{"compound": "Ba3VO6", "space_group": "Cmc21", "method": "HSE06", "computed minimum direct band gap [eV]": 1.13}
{"compound": "C4H12Cl9NW3", "space_group": "P-3m1", "method": "r2SCAN+rVV10", "in-plane electron effective mass m*ab [m0]": 12, "effective electron mass in the c direction [m0]": 2.1}
{"compound": "foordite tin niobate", "method": "r2SCAN+rVV10", "net magnetization [μB per atom]": 0.00}
{"compound": "Cs3RbAg2F9", "space_group": "P-3m1", "method": "r2SCAN", "in-plane electron effective mass m*ab [m0]": 4.8}
{"compound": "TbTiGe", "space_group": "I4/mmm", "method": "r2SCAN", "total magnetic moment μ_tot excluding 4f electrons [μB per formula unit]": 1.89, "non-4f contribution to the magnetisation [T]": 0.35, "Fermi-level spin polarization in percent (4f moments excluded)": 34}
{"compound": "CsNaTe", "space_group": "P4/nmm", "method": "r2SCAN+rVV10 shifted to the HSE06 gap", "long-wavelength index of refraction": 2.06, "high-frequency dielectric constant ε∞": 4.23, "refractive index at 589 nm": 2.19, "long-wavelength birefringence": 0.012, "birefringence at 589 nm": 0.011, "Abbe number": 9.9}
{"compound": "YIrO5", "space_group": "C2/c", "method": "r2SCAN", "density of states at the Fermi energy including spin-orbit interaction [per eV per atom]": 0.32, "E_coh with spin-orbit coupling [eV atom⁻¹]": 5.23}
{"compound": "Ca4Ni2RuC5", "space_group": "C2/m", "method": "r2SCAN", "DOS(EF) [per eV per atom]": 0.39}
{"compound": "CuAuS4", "space_group": "P2/c", "method": "HSE06 with spin–orbit coupling", "S (undoped, 600 K) [μV/K]": -21, "S (undoped, 900 K) [μV/K]": 15}
{"compound": "Zn2SnSe4", "space_group": "P-42m", "method": "HSE06", "computed minimum direct band gap [eV]": 1.34, "computed energy gap including spin-orbit interaction [eV]": 1.25, "computed Eg^dir (with SOC) [eV]": 1.25}
{"compound": "CaAg2In", "space_group": "Fm-3m", "method": "r2SCAN", "ρ_calc [g/cm³]": 7.166, "average nearest-neighbor distance [Å]": 3.033, "length of lattice vector a [Å]": 7.004, "avg. NN distance at the Ca site (8 neighbors) [Å]": 3.033}
{"compound": "K3AmSb2O6", "space_group": "P-3m1", "method": "r2SCAN", "ΔHf [eV atom⁻¹]": -2.02}
{"compound": "Sr3La3ScTe8", "space_group": "R-3m", "method": "r2SCAN+rVV10", "average net Bader charge per Sr atom [e]": 1.44, "average net Bader charge per La atom [e]": 1.64, "average net Bader charge per Sc atom [e]": 1.69, "average net Bader charge per Te atom [e]": -1.37}
{"compound": "MnRu2", "space_group": "C2/m", "method": "r2SCAN", "Mn-site Vzz [×10²¹ V/m²]": 1.55, "asymmetry parameter of the electric field gradient at Mn": 0.89, "Mn quadrupolar coupling constant CQ (absolute value) [MHz]": 12.4, "highest nuclear quadrupole resonance frequency of manganese [MHz]": 3.33}
{"compound": "amorphous ZrGeHfOx (Zr:Ge:Hf = 44:37:19)", "method": "r2SCAN+rVV10", "remark": "a learned potential made the glass", "volumetric mass density [g/cm³]": 5.722, "Young's modulus (Y) [GPa]": 102.605, "mean cation coordination number": 5.595, "average bond length d_avg [Å]": 2.026, "energy of formation from the elements [eV atom⁻¹]": -2.947}
{"compound": "MgPtIn4", "space_group": "Cmcm", "method": "r2SCAN", "computed VBM–CBM gap [eV]": 0.00}
{"compound": "PdAsSe", "space_group": "P213", "method": "r2SCAN", "per-atom electron population of the occupied Pd(4d) states": 9.0, "mean energy of the filled palladium 4d states measured from the Fermi level [eV]": -3.76, "per-atom electron population of the occupied As(4s) states": 1.8, "mean energy of the filled arsenic 4s states measured from the Fermi level [eV]": -11.06, "per-atom electron population of the occupied As(4p) states": 3.2, "mean energy of the filled arsenic 4p states measured from the Fermi level [eV]": -3.97}
{"compound": "C24H27N3O8SZn", "space_group": "P1", "method": "r2SCAN+rVV10", "compression modulus [GPa]": 19}
{"compound": "Ca3Co2H12", "space_group": "P-3m1", "method": "r2SCAN", "volume [Å^3/atom]": 9.1}
{"compound": "USn3", "space_group": "Pm-3m", "method": "PBEsol+U", "remark": "not the ground state; doubtful", "spin polarization around the Fermi energy [%]": 47.90, "largest local spin magnetic moment μ_spin [μ_B]": 1.235}
{"compound": "Zn0.745Cd0.255S", "space_group": "F-43m", "system": "randomly substituted solid solution", "method": "HSE06", "computed energy gap including spin-orbit interaction [eV]": 2.90, "computed bandgap bowing coefficient b [eV]": 0.68}
{"compound": "Pb3HfSn2O9", "space_group": "P-3", "method": "HSE06", "computed VBM–CBM gap [eV]": 3.94}
{"compound": "Ca2Zn4AlGe3", "space_group": "P-4m2", "method": "r2SCAN", "Bader volume averaged over Ca sites [Å3]": 14.3, "Bader volume averaged over Zn sites [Å3]": 17.8, "Bader volume averaged over Al sites [Å3]": 15.2, "Bader volume averaged over Ge sites [Å3]": 24.7}
{"compound": "kyawthuite (bismuth antimonate)", "space_group": "C2/c", "system": "absolute temperature 300 K", "method": "r2SCAN", "grain-interior phonon thermal conductivity parallel to a at 100 nm grain size [W m-1 K-1]": 3.8, "phonon thermal conductivity in the b direction inside one 100 nm grain [W m-1 K-1]": 2.3, "lattice thermal conductivity along the c axis within a single 100 nm grain [W m-1 K-1]": 4.0}
{"compound": "CdMg3Se3Te", "space_group": "R3m", "method": "PBEsol", "compression modulus [GPa]": 45}
{"compound": "Pt3Cu", "space_group": "C2/m", "system": "neutral V_Pt (next to 12 Pt), 36-atom supercell, Pt-rich conditions", "method": "r2SCAN+D3(BJ)", "formation energy E_f [eV]": 0.98}
{"compound": "LaY4Se5", "space_group": "C2/m", "method": "r2SCAN", "La 5d partial density of states at the Fermi level per eV per La atom": 0.84, "La 4f partial density of states at the Fermi level per eV per La atom": 0.23, "Y 4d partial density of states at the Fermi level per eV per Y atom": 0.78, "Se 4p partial density of states at the Fermi level per eV per Se atom": 0.072}
{"compound": "Au2Al", "space_group": "Cmmm", "method": "HSE06", "lowest zone-center optical phonon frequency (negative if imaginary) [1/cm]": -46.54}
{"compound": "SrRhBi", "space_group": "Pnma", "method": "r2SCAN+rVV10", "reflection dip wavelength λ_dip [nm]": 520, "reflectivity at the dip wavelength [%]": 30}
{"compound": "Li2SrSnSe4", "space_group": "I-42m", "method": "r2SCAN+rVV10", "net magnetization [μB per atom]": 0.00}
{"compound": "Nb(111)/Mg4Ta2O9(0001) junction", "method": "r2SCAN+rVV10", "remark": "this method failed a lab check: work of separation", "interfacial work of separation [J m⁻²]": 1.56}
{"compound": "Sr2NpMoO6", "space_group": "P21/c", "method": "r2SCAN+U", "Mo quadrupolar coupling constant CQ (absolute value) [MHz]": 0.272, "highest nuclear quadrupole resonance frequency of molybdenum [MHz]": 0.074}